Calculated properties

La₂Mg₄CoPd in #38 by r²SCAN => magnetic Curie temperature 197 K, mean-field ordering temperature 277 K, paramagnetic Curie temperature θ_p 277 K, magnon energy bandwidth 178 meV
SmZnPO in R-3m, at 600 K by r²SCAN => phonon thermal conductivity 4.3 W m-1 K-1, phonon thermal conductivity of the isotopically pure crystal 4.4 W m-1 K-1, lattice thermal conductivity including grain-boundary scattering (100 nm grains) 2.9 W m-1 K-1, thermal diffusivity of the lattice 1.8 mm²/s, isochoric volumetric heat capacity 2.33 MJ/(m³ K), heat-capacity-weighted anharmonic linewidth-to-frequency ratio in percent 4.0